Formula & Space group & Case & Functional & Remark & Result \\
\hline
As2 S2 Se1 & P2$_1$/c, no. 14 & germanium incorporated on the arsenic sublattice (Ge$_\text{As}$), Wyckoff 4e, x = 0.29, y = 0.67, z = 0.98 & r2SCAN+rVV10 with HSE06 band edges & - & ZPL energy for electron capture by the 0 charge state 1.07 eV; reorganisation energy λ for electron capture by a centre of charge 0 0.35 eV; average phonon energy for electron capture in charge state 0 30 meV; Huang–Rhys factor (lower bound) for electron capture in the 0 charge state 11.8; classical NMP barrier (e⁻ capture, initial charge state 0) 0.37 eV; emission maximum assuming radiative electron capture by a center of charge 0 0.72 eV \\
scheelite-type BaWO$_4$ & - & niobium incorporated on the tungsten sublattice (Nb$_\text{W}$) & r2SCAN with HSE06 band edges & - & ZPL energy for electron capture by the 0 charge state 4.44 eV; reorganisation energy λ for electron capture by a centre of charge 0 1.01 eV; average phonon energy for electron capture in charge state 0 57 meV; Huang–Rhys factor (lower bound) for electron capture in the 0 charge state 17.6; classical NMP barrier (e⁻ capture, initial charge state 0) 2.92 eV; emission maximum assuming radiative electron capture by a center of charge 0 3.43 eV \\
defect chalcopyrite ZnGa2S4 & I-4 & Zn vacancy & r2SCAN with HSE06 band edges & further charges may be stable & ZPL energy for electron capture by the -1 charge state 2.12 eV; reorganisation energy λ for electron capture by a centre of charge -1 0.31 eV; average phonon energy for electron capture in charge state -1 35 meV; Huang–Rhys factor (lower bound) for electron capture in the -1 charge state 8.9; classical NMP barrier (e⁻ capture, initial charge state -1) 2.59 eV; emission maximum assuming radiative electron capture by a center of charge -1 1.80 eV \\
Ge1 S4 Si1 & I$\bar{4}$, no. 82 & aluminum incorporated on the germanium sublattice (Al$_\text{Ge}$) & r2SCAN with HSE06 band edges & further charges may be stable & ZPL energy for electron capture by the 0 charge state 2.74 eV; reorganisation energy λ for electron capture by a centre of charge 0 0.56 eV; average phonon energy for electron capture in charge state 0 40 meV; Huang–Rhys factor (lower bound) for electron capture in the 0 charge state 14.0; classical NMP barrier (e⁻ capture, initial charge state 0) 2.12 eV; emission maximum assuming radiative electron capture by a center of charge 0 2.18 eV \\
Mg2 Se1 Te1 & P3m1, no. 156 & gadolinium incorporated on the magnesium sublattice (Gd$_\text{Mg}$), Wyckoff position 1a (0, 0, 0) & r2SCAN+rVV10 with HSE06 band edges & further charges may be stable & zero-phonon line for hole capture in charge state 0 2.44 eV; reorganisation energy λ for hole capture by a centre of charge 0 0.31 eV; average phonon energy ⟨ħω⟩ for hole trapping at a defect of charge 0 28 meV; lower limit of the Huang-Rhys parameter for hole capture at q = 0 10.9; classical barrier ΔE$_b$ for non-radiative hole capture in the 0 charge state 3.67 eV; free-to-bound emission peak (radiative hole capture, initial q = 0) 2.13 eV \\
beta-TeO$_2$ & - & sulfur incorporated on the oxygen sublattice (S$_\text{O}$), 8c lattice site at (0.21, 0.08, 0.67) in reduced coordinates & r2SCAN+rVV10 with HSE06 band edges & further charges may be stable & ZPL energy for electron capture by the +2 charge state 2.13 eV; reorganisation energy λ for electron capture by a centre of charge +2 1.14 eV; average phonon energy for electron capture in charge state +2 46 meV; classical NMP barrier (e⁻ capture, initial charge state +2) 0.21 eV; emission maximum assuming radiative electron capture by a center of charge +2 0.99 eV; full width at half maximum of the emission band at 300 K for electron capture at charge +2 0.64 eV \\
YWN$_3$ (yttrium tungsten nitride) & C2/c, no. 15 & nitrogen self-interstitial (N$_\text{i}$) & r2SCAN with HSE06 band edges & further charges may be stable & zero-phonon line for hole capture in charge state -1 1.82 eV; reorganisation energy λ for hole capture by a centre of charge -1 0.82 eV; average phonon energy ⟨ħω⟩ for hole trapping at a defect of charge -1 62 meV; lower limit of the Huang-Rhys parameter for hole capture at q = -1 13.3; classical barrier ΔE$_b$ for non-radiative hole capture in the -1 charge state 0.30 eV; free-to-bound emission peak (radiative hole capture, initial q = -1) 1.00 eV \\
alpha-Zn$_2$V$_2$O$_7$ & - & nitrogen incorporated on the oxygen sublattice (N$_\text{O}$), site (0.22, 0.27, 0.36), multiplicity 8, Wyckoff letter f & r2SCAN with HSE06 band edges & - & ZPL energy for electron capture by the 0 charge state 2.11 eV; reorganisation energy λ for electron capture by a centre of charge 0 0.79 eV; average phonon energy for electron capture in charge state 0 82 meV; Huang–Rhys factor (lower bound) for electron capture in the 0 charge state 9.7; classical NMP barrier (e⁻ capture, initial charge state 0) 0.54 eV; emission maximum assuming radiative electron capture by a center of charge 0 1.32 eV \\
Sr$_6$TiO$_8$ (strontium titanium oxide) & Fm$\bar{3}$m, no. 225 & oxygen self-interstitial (O$_\text{i}$) & r2SCAN with HSE06 band edges & - & zero-phonon line for hole capture in charge state -1 2.55 eV; reorganisation energy λ for hole capture by a centre of charge -1 2.45 eV \\
B2 Ba1 Se4 & Cccm, no. 66 & selenium vacancy defect (v$_\text{Se}$), Wyck. 8k, x/a = 0.25, y/b = 0.25, z/c = 0.14 & r2SCAN+rVV10 with HSE06 band edges & further charges may be stable & ZPL energy for electron capture by the +2 charge state 1.52 eV; reorganisation energy λ for electron capture by a centre of charge +2 0.48 eV; average phonon energy for electron capture in charge state +2 37 meV; Huang–Rhys factor (lower bound) for electron capture in the +2 charge state 13.2; classical NMP barrier (e⁻ capture, initial charge state +2) 0.56 eV; emission maximum assuming radiative electron capture by a center of charge +2 1.04 eV \\
Y$_4$Zr$_3$O$_{12}$ (yttrium zirconium oxide) & P$\bar{1}$, no. 2 & antisite yttrium on the zirconium sublattice (Y$_\text{Zr}$), Wyckoff 2i, at 0.15 0.6 0.33 in direct coordinates & r2SCAN with HSE06 band edges & - & ZPL energy for electron capture by the 0 charge state 4.82 eV; reorganisation energy λ for electron capture by a centre of charge 0 1.30 eV; average phonon energy for electron capture in charge state 0 52 meV; Huang–Rhys factor (lower bound) for electron capture in the 0 charge state 24.9; classical NMP barrier (e⁻ capture, initial charge state 0) 2.39 eV; emission maximum assuming radiative electron capture by a center of charge 0 3.52 eV \\
palmierite-type Ba$_3$V$_2$O$_8$ & - & fluorine incorporated on the oxygen sublattice (F$_\text{O}$), 6c lattice site at (0, 0, 0.33) in reduced coordinates & r2SCAN with HSE06 band edges & further charges may be stable & zero-phonon line for hole capture in charge state 0 3.93 eV; reorganisation energy λ for hole capture by a centre of charge 0 1.26 eV; average phonon energy ⟨ħω⟩ for hole trapping at a defect of charge 0 70 meV; lower limit of the Huang-Rhys parameter for hole capture at q = 0 18.0; classical barrier ΔE$_b$ for non-radiative hole capture in the 0 charge state 1.41 eV; free-to-bound emission peak (radiative hole capture, initial q = 0) 2.67 eV \\
PdSe$_2$ (palladium selenide) & P2$_1$/c, no. 14 & bromine incorporated on the selenium sublattice (Br$_\text{Se}$) & r2SCAN+rVV10 with HSE06 band edges & further charges may be stable & zero-phonon line for hole capture in charge state -1 0.75 eV; reorganisation energy λ for hole capture by a centre of charge -1 0.12 eV; average phonon energy ⟨ħω⟩ for hole trapping at a defect of charge -1 15 meV; lower limit of the Huang-Rhys parameter for hole capture at q = -1 8.1; classical barrier ΔE$_b$ for non-radiative hole capture in the -1 charge state 0.80 eV; free-to-bound emission peak (radiative hole capture, initial q = -1) 0.63 eV \\
Ba1 Cl1 O2 Sb1 & Cmcm, no. 63 & oxygen vacancy defect (v$_\text{O}$) & r2SCAN with HSE06 band edges & further charges may be stable & ZPL energy for electron capture by the +2 charge state 2.41 eV; reorganisation energy λ for electron capture by a centre of charge +2 1.33 eV; average phonon energy for electron capture in charge state +2 22 meV; Huang–Rhys factor (lower bound) for electron capture in the +2 charge state 59.9; classical NMP barrier (e⁻ capture, initial charge state +2) 0.22 eV; emission maximum assuming radiative electron capture by a center of charge +2 1.08 eV \\
double perovskite Sr$_2$InTaO$_6$ & - & magnesium incorporated on the indium sublattice (Mg$_\text{In}$) & r2SCAN with HSE06 band edges & - & ZPL energy for electron capture by the 0 charge state 4.89 eV; reorganisation energy λ for electron capture by a centre of charge 0 1.25 eV; average phonon energy for electron capture in charge state 0 50 meV; Huang–Rhys factor (lower bound) for electron capture in the 0 charge state 25.0; classical NMP barrier (e⁻ capture, initial charge state 0) 2.65 eV; emission maximum assuming radiative electron capture by a center of charge 0 3.64 eV \\
Sr3CaHf4O12 & Pm & O vacancy, site 1b at 0.07 0.5 0.51 & r2SCAN with HSE06 band edges & further charges may be stable & zero-phonon line for hole capture in charge state +1 3.58 eV; average phonon energy ⟨ħω⟩ for hole trapping at a defect of charge +1 54 meV; free-to-bound emission peak (radiative hole capture, initial q = +1) 2.61 eV \\
4H-SiC & - & silicon vacancy defect (v$_\text{Si}$), Wyckoff position 2a (0, 0, 0) & r2SCAN with HSE06 band edges & - & ZPL energy for electron capture by the +2 charge state 1.72 eV; reorganisation energy λ for electron capture by a centre of charge +2 0.36 eV; average phonon energy for electron capture in charge state +2 91 meV; emission maximum assuming radiative electron capture by a center of charge +2 1.36 eV \\
WO$_3$ (tungsten oxide) & Pbcn, no. 60 & copper at an interstitial site (Cu$_\text{i}$) & r2SCAN with HSE06 band edges & further charges may be stable & ZPL energy for electron capture by the +3 charge state 2.12 eV \\
hexagonal CdTe & - & fluorine incorporated on the tellurium sublattice (F$_\text{Te}$) & r2SCAN+rVV10 with HSE06 band edges & - & zero-phonon line for hole capture in charge state -1 0.81 eV; reorganisation energy λ for hole capture by a centre of charge -1 0.40 eV; average phonon energy ⟨ħω⟩ for hole trapping at a defect of charge -1 15 meV; lower limit of the Huang-Rhys parameter for hole capture at q = -1 27.1; classical barrier ΔE$_b$ for non-radiative hole capture in the -1 charge state 0.11 eV; free-to-bound emission peak (radiative hole capture, initial q = -1) 0.42 eV \\
Ba$_2$HfO$_4$ (barium hafnium oxide) & I4/mmm, no. 139 & antisite barium on the hafnium sublattice (Ba$_\text{Hf}$) & r2SCAN with HSE06 band edges & further charges may be stable & ZPL energy for electron capture by the -1 charge state 3.08 eV; reorganisation energy λ for electron capture by a centre of charge -1 1.43 eV; average phonon energy for electron capture in charge state -1 55 meV; emission maximum assuming radiative electron capture by a center of charge -1 1.64 eV; full width at half maximum of the emission band at 300 K for electron capture at charge -1 0.74 eV \\
CuCdAlTe$_3$ (copper cadmium aluminum telluride) & Cm, no. 8 & fluorine incorporated on the tellurium sublattice (F$_\text{Te}$), Wyckoff position 2a (0.83, 0, 0.61) & r2SCAN+rVV10 with HSE06 band edges & - & ZPL energy for electron capture by the +1 charge state 0.76 eV; average phonon energy for electron capture in charge state +1 7 meV; classical NMP barrier (e⁻ capture, initial charge state +1) 0.03 eV \\
pyrite-type PtN$_2$ & - & platinum vacancy defect (v$_\text{Pt}$) & r2SCAN with HSE06 band edges & further charges may be stable & ZPL energy for electron capture by the 0 charge state 1.39 eV; reorganisation energy λ for electron capture by a centre of charge 0 0.22 eV; average phonon energy for electron capture in charge state 0 86 meV; Huang–Rhys factor (lower bound) for electron capture in the 0 charge state 2.5; classical NMP barrier (e⁻ capture, initial charge state 0) 1.57 eV; emission maximum assuming radiative electron capture by a center of charge 0 1.17 eV \\
Ge1 O4 Sr2 & P2$_1$/c, no. 14 & oxygen vacancy defect (v$_\text{O}$), Wyckoff 4e, x = 0.33, y = 0.75, z = 0.31 & HSE06 hybrid DFT & further charges may be stable & ZPL energy for electron capture by the +1 charge state 3.12 eV; reorganisation energy λ for electron capture by a centre of charge +1 1.18 eV; average phonon energy for electron capture in charge state +1 58 meV; Huang–Rhys factor (lower bound) for electron capture in the +1 charge state 20.5; classical NMP barrier (e⁻ capture, initial charge state +1) 0.79 eV; emission maximum assuming radiative electron capture by a center of charge +1 1.94 eV \\
As2 O6 Sr1 & P$\bar{3}$1m, no. 162 & oxygen vacancy defect (v$_\text{O}$) & r2SCAN with HSE06 band edges & - & zero-phonon line for hole capture in charge state +1 3.05 eV; reorganisation energy λ for hole capture by a centre of charge +1 1.92 eV; average phonon energy ⟨ħω⟩ for hole trapping at a defect of charge +1 50 meV; lower limit of the Huang-Rhys parameter for hole capture at q = +1 38.4; classical barrier ΔE$_b$ for non-radiative hole capture in the +1 charge state 0.17 eV; free-to-bound emission peak (radiative hole capture, initial q = +1) 1.14 eV \\
CaBr$_2$·6H$_2$O & P321, no. 150 & nitrogen incorporated on the oxygen sublattice (N$_\text{O}$), Wyckoff 3e, x = 0.3, y = 0, z = 0 & r2SCAN+rVV10 with HSE06 band edges & - & ZPL energy for electron capture by the 0 charge state 3.80 eV; reorganisation energy λ for electron capture by a centre of charge 0 2.59 eV; emission maximum assuming radiative electron capture by a center of charge 0 1.21 eV; full width at half maximum of the emission band at 300 K for electron capture at charge 0 0.98 eV \\
ZnIn2TeSe3 & P1 & In vacancy, site 1a at 0.49 0.52 0.0 & r2SCAN+rVV10 with HSE06 band edges & further charges may be stable & ZPL energy for electron capture by the +1 charge state 1.11 eV; reorganisation energy λ for electron capture by a centre of charge +1 1.33 eV \\
cubic Sc$_2$O$_3$ & - & carbon incorporated on the oxygen sublattice (C$_\text{O}$) & DD-RSH-CAM & - & ZPL energy for electron capture by the +3 charge state 3.68 eV; reorganisation energy λ for electron capture by a centre of charge +3 2.08 eV; emission maximum assuming radiative electron capture by a center of charge +3 1.60 eV; full width at half maximum of the emission band at 300 K for electron capture at charge +3 0.84 eV \\
BaSn2O3 & C2/c & interstitial O & r2SCAN with HSE06 band edges & further charges may be stable & zero-phonon line for hole capture in charge state -2 0.98 eV; reorganisation energy λ for hole capture by a centre of charge -2 0.52 eV; average phonon energy ⟨ħω⟩ for hole trapping at a defect of charge -2 22 meV; lower limit of the Huang-Rhys parameter for hole capture at q = -2 23.7; classical barrier ΔE$_b$ for non-radiative hole capture in the -2 charge state 0.10 eV; free-to-bound emission peak (radiative hole capture, initial q = -2) 0.46 eV \\
Fr1 O8 Sc1 Se2 & P$\bar{3}$, no. 147 & hydrogen at an interstitial site (H$_\text{i}$) & r2SCAN with HSE06 band edges & - & ZPL energy for electron capture by the 0 charge state 3.29 eV; reorganisation energy λ for electron capture by a centre of charge 0 1.86 eV; average phonon energy for electron capture in charge state 0 69 meV; classical NMP barrier (e⁻ capture, initial charge state 0) 0.28 eV; emission maximum assuming radiative electron capture by a center of charge 0 1.43 eV; full width at half maximum of the emission band at 300 K for electron capture at charge 0 0.90 eV \\
ZnGa2GeN4 & I-42m & Ge vacancy & r2SCAN with HSE06 band edges & further charges may be stable & zero-phonon line for hole capture in charge state 0 1.70 eV; reorganisation energy λ for hole capture by a centre of charge 0 0.58 eV; average phonon energy ⟨ħω⟩ for hole trapping at a defect of charge 0 61 meV; lower limit of the Huang-Rhys parameter for hole capture at q = 0 9.6; classical barrier ΔE$_b$ for non-radiative hole capture in the 0 charge state 0.53 eV; free-to-bound emission peak (radiative hole capture, initial q = 0) 1.11 eV \\
ZrF$_4$ (zirconium fluoride) & P2$_1$/c, no. 14 & oxygen incorporated on the fluorine sublattice (O$_\text{F}$), Wyckoff 4e, x = 0.01, y = 0.04, z = 0.71 & r2SCAN with HSE06 band edges & - & ZPL energy for electron capture by the 0 charge state 4.31 eV; reorganisation energy λ for electron capture by a centre of charge 0 2.08 eV; average phonon energy for electron capture in charge state 0 49 meV; Huang–Rhys factor (lower bound) for electron capture in the 0 charge state 42.9; classical NMP barrier (e⁻ capture, initial charge state 0) 0.60 eV; emission maximum assuming radiative electron capture by a center of charge 0 2.23 eV \\
ilmenite-type MgGeO3 & R-3 & Mg on Ge's site & r2SCAN with HSE06 band edges & further charges may be stable & ZPL energy for electron capture by the -1 charge state 3.41 eV; reorganisation energy λ for electron capture by a centre of charge -1 1.25 eV; average phonon energy for electron capture in charge state -1 63 meV; Huang–Rhys factor (lower bound) for electron capture in the -1 charge state 19.8; classical NMP barrier (e⁻ capture, initial charge state -1) 0.93 eV; emission maximum assuming radiative electron capture by a center of charge -1 2.16 eV \\